Simulation summary

## Zr6AlSn (space group #187)
r2SCAN meta-GGA results
ρλ product along the least favorable axis: 38.3 ×10⁻¹⁶ Ω m²

## Ti6AuZn5 (space group Cmmm)
r2SCAN meta-GGA results
ρλ product along the least favorable axis: 30.8 ×10⁻¹⁶ Ω m²

## Sc5Mo (space group #8)
r2SCAN meta-GGA results
ρλ product along the least favorable axis: 127 ×10⁻¹⁶ Ω m²

## Sc4CoRh2Ga (space group R-3m)
r2SCAN meta-GGA results
ρλ product along the least favorable axis: 47.5 ×10⁻¹⁶ Ω m²

## La2InBi5 (space group Cmmm)
r2SCAN+rVV10 results
ρλ product along the least favorable axis: 19.5 ×10⁻¹⁶ Ω m²

## Hf2AlGe4 (space group #115)
r2SCAN meta-GGA results
ρλ product along the least favorable axis: 62.2 ×10⁻¹⁶ Ω m²

## V5Mn4Co (space group P4/mmm)
r2SCAN meta-GGA results
ρλ product along the least favorable axis: 25.3 ×10⁻¹⁶ Ω m²
degree of spin polarization of the current: -44 %

## YRuSb2 (space group #129)
r2SCAN meta-GGA results
ρλ product along the least favorable axis: 42.2 ×10⁻¹⁶ Ω m²

## SrCuMnTe3 (space group #11)
r2SCAN+rVV10 results
ρλ product along the least favorable axis: 77.1 ×10⁻¹⁶ Ω m²
degree of spin polarization of the current: 63 %

## Ca2YZrAs4 (space group #10)
r2SCAN meta-GGA results
ρλ product along the least favorable axis: 48.2 ×10⁻¹⁶ Ω m²

## LaAuZn2Ga (space group #44)
r2SCAN meta-GGA results
ρλ product along the least favorable axis: 12.7 ×10⁻¹⁶ Ω m²

## La2Ni4InSb3 (space group #115)
r2SCAN meta-GGA results
ρλ product along the least favorable axis: 24.9 ×10⁻¹⁶ Ω m²

## Ba3Au4Ge4 (space group Immm)
r2SCAN meta-GGA results
ρλ product along the least favorable axis: 35.3 ×10⁻¹⁶ Ω m²

## Ag4Zn2F9 (space group #15)
r2SCAN meta-GGA results
ρλ product along the least favorable axis: 329 ×10⁻¹⁶ Ω m²
degree of spin polarization of the current: -100 %

## CuNi3Se4 (space group #115)
r2SCAN meta-GGA results
ρλ product along the least favorable axis: 28.7 ×10⁻¹⁶ Ω m²

## Ag3TeS (space group R-3)
r2SCAN meta-GGA results
ρλ product along the least favorable axis: 41.4 ×10⁻¹⁶ Ω m²

## Ca2Au4Al3Sn (space group #115)
r2SCAN meta-GGA results
ρλ product along the least favorable axis: 31.5 ×10⁻¹⁶ Ω m²

## ordered PdTe0.5Se1.5 (space group #12)
r2SCAN+rVV10 results
ρλ product along the least favorable axis: 20.2 ×10⁻¹⁶ Ω m²

## Nb3AsN (space group #63)
r2SCAN meta-GGA results
ρλ product along the least favorable axis: 22.5 ×10⁻¹⁶ Ω m²

## LaPd2Si (space group #63)
r2SCAN meta-GGA results
ρλ product along the least favorable axis: 15.5 ×10⁻¹⁶ Ω m²

## InSn4Te5 (space group #166)
r2SCAN+rVV10 results
ρλ product along the least favorable axis: 37.3 ×10⁻¹⁶ Ω m²

## La8CoRuPt2 (space group #10)
r2SCAN meta-GGA results
ρλ product along the least favorable axis: 34.5 ×10⁻¹⁶ Ω m²

## Sc4AlC2Sb (space group #187)
r2SCAN meta-GGA results
ρλ product along the least favorable axis: 522 ×10⁻¹⁶ Ω m²

## ZrTiSi2 (space group Pmn21)
r2SCAN meta-GGA results
ρλ product along the least favorable axis: 34.4 ×10⁻¹⁶ Ω m²